r2SCAN+SOC predicts that n-type carriers in lithiotantite (LiTa₃O₈) has a Seebeck coefficient at 300 K (doping 1e+18 per cm³) of -669 μV/K, a Seebeck coefficient at 300 K (doping 1e+19 per cm³) of -471 μV/K, a Seebeck coefficient at 300 K (doping 1e+20 per cm³) of -276 μV/K and a Seebeck coefficient at 300 K (doping 1e+21 per cm³) of -103 μV/K.
r2SCAN+SOC gives chalcopyrite BeSnAs2 (space group I-42d) (remark: The undoped crystal's own electrons and holes change the coefficient by 10 μV/K or more up to 10¹⁸ per cm³ at 900 K, and the second set's often at heavier doping and lower temperature too. Those values hang on the gap, and on giving electrons and holes the same relaxation time. r2SCAN usually makes a gap too narrow. HSE06 gives these bands a gap of 1.22 eV) a undoped conductivity over relaxation time (600 K) of 0.00092 ×10¹⁸ per Ω m s and a undoped conductivity over relaxation time (900 K) of 0.034 ×10¹⁸ per Ω m s.
DFT (r2SCAN) gives half-Heusler TiNiGe (space group F-43m) a calculated least direct gap of 1.65 eV.
DFT (r2SCAN) gives B3 aluminium phosphide (biaxially strained by -1% in the (110) plane) a density of 2.382 g/cm³, a mean distance to the nearest neighbour of 2.354 Å, a shortest distance from Al to its first shell of neighbours of 2.354 Å, a longest distance from Al to its first shell of neighbours of 2.364 Å and a strain normal to the (110) plane of 0.629 %. Experimentally, unstrained AlP (F-43m) has a density of 2.424 g/cm³.